## monoclinic PdPtCu3 intermetallic (C2/m, no. 12)
r²SCAN results
convex hull distance ΔE_hull: 26 meV atom⁻¹
cohesive energy: 4.42 eV/atom
density of states at the Fermi energy: 0.41 per eV per atom
unrenormalised electronic heat capacity coefficient: 4.75 mJ/(mol K²)
mass density: 12.55 g cm⁻³
SOC-corrected formation energy: -0.117 eV/atom

## HgZn3Se4 (Pmn21)
r²SCAN+rVV10 results
lattice vibrational entropy at 50 K: 54.4 J/(mol K)
lattice vibrational entropy at 100 K: 128.0 J/(mol K)
lattice vibrational entropy at 200 K: 240.8 J/(mol K)
lattice vibrational entropy at 298 K: 315.2 J/(mol K)
lattice vibrational entropy at 600 K: 451.2 J/(mol K)
lattice vibrational entropy at 1000 K: 552.0 J/(mol K)